formula	symmetry	functional	result
CsNaMnCl4	P21/m	r²SCAN+U+rVV10	number of 5p electrons per cesium atom in filled states 6.0; centroid of the occupied Cs 5p PDOS (E_VBM = 0) -6.72 eV; number of 3d electrons per manganese atom in filled states 5.2; centroid of the occupied Mn 3d PDOS (E_VBM = 0) -2.45 eV; number of 3p electrons per chlorine atom in filled states 5.7; centroid of the occupied Cl 3p PDOS (E_VBM = 0) -1.89 eV
NaAc2US6	R3	r²SCAN+rVV10	number of 3p electrons per sulfur atom in filled states 4.6; centroid of the occupied S 3p PDOS (E_VBM = 0) -2.01 eV
PbCd2O4	Pbam	r2SCAN	number of 6s electrons per lead atom in filled states 0.9; centroid of the occupied Pb 6s PDOS (E_VBM = 0) -6.78 eV; number of 6p electrons per lead atom in filled states 0.9; centroid of the occupied Pb 6p PDOS (E_VBM = 0) -3.12 eV; number of 4d electrons per cadmium atom in filled states 9.9; centroid of the occupied Cd 4d PDOS (E_VBM = 0) -6.43 eV
RbIF4	C2/c	r2SCAN	number of 4p electrons per rubidium atom in filled states 6.0; centroid of the occupied Rb 4p PDOS (E_VBM = 0) -8.94 eV; number of 5p electrons per iodine atom in filled states 3.0; centroid of the occupied I 5p PDOS (E_VBM = 0) -3.33 eV; number of 2p electrons per fluorine atom in filled states 5.5; centroid of the occupied F 2p PDOS (E_VBM = 0) -3.72 eV
CaAu7Ga2Sn2	Cmmm	r2SCAN	number of 5d electrons per gold atom in filled states 9.7; E_F-referenced center of mass of the occupied Au 5d partial DOS -4.74 eV; number of 4s electrons per gallium atom in filled states 1.4; E_F-referenced center of mass of the occupied Ga 4s partial DOS -6.75 eV; number of 4p electrons per gallium atom in filled states 2.4; E_F-referenced center of mass of the occupied Ga 4p partial DOS -4.18 eV
potassium chlorate(V) phase II	-	r2SCAN	number of 3p electrons per potassium atom in filled states 6.0; centroid of the occupied K 3p PDOS (E_VBM = 0) -11.39 eV; number of 3p electrons per chlorine atom in filled states 2.4; centroid of the occupied Cl 3p PDOS (E_VBM = 0) -6.79 eV; number of 2p electrons per oxygen atom in filled states 4.8; centroid of the occupied O 2p PDOS (E_VBM = 0) -2.79 eV
TlGaSb2O8	Cmmm	r2SCAN	number of 4p electrons per gallium atom in filled states 0.7; centroid of the occupied Ga 4p PDOS (E_VBM = 0) -3.94 eV; number of 5s electrons per antimony atom in filled states 0.7; centroid of the occupied Sb 5s PDOS (E_VBM = 0) -8.35 eV; number of 5p electrons per antimony atom in filled states 1.1; centroid of the occupied Sb 5p PDOS (E_VBM = 0) -4.75 eV
K3Y2USe6	C2/m	r²SCAN+rVV10	number of 4p electrons per selenium atom in filled states 4.9; centroid of the occupied Se 4p PDOS (E_VBM = 0) -3.46 eV
La2Y2Ge2N	I4/mmm	r2SCAN	number of 5d electrons per lanthanum atom in filled states 1.9; E_F-referenced center of mass of the occupied La 5d partial DOS -1.96 eV; number of 4f electrons per lanthanum atom in filled states 0.1; E_F-referenced center of mass of the occupied La 4f partial DOS -1.69 eV; number of 4d electrons per yttrium atom in filled states 1.7; E_F-referenced center of mass of the occupied Y 4d partial DOS -2.83 eV
CeOI	P4/nmm	r²SCAN+rVV10	number of 5p electrons per iodine atom in filled states 5.3; centroid of the occupied I 5p PDOS (E_VBM = 0) -3.61 eV
Rb4Ce3PaS8	R-3m	r²SCAN+rVV10	number of 5f electrons per protactinium atom in filled states 1.9; E_F-referenced center of mass of the occupied Pa 5f partial DOS -1.34 eV; number of 3p electrons per sulfur atom in filled states 4.8; E_F-referenced center of mass of the occupied S 3p partial DOS -4.03 eV
La2CuGa	P4/mmm	r2SCAN	number of 5d electrons per lanthanum atom in filled states 2.3; E_F-referenced center of mass of the occupied La 5d partial DOS -1.81 eV; number of 4f electrons per lanthanum atom in filled states 0.2; E_F-referenced center of mass of the occupied La 4f partial DOS -1.23 eV; number of 3d electrons per copper atom in filled states 9.7; E_F-referenced center of mass of the occupied Cu 3d partial DOS -2.96 eV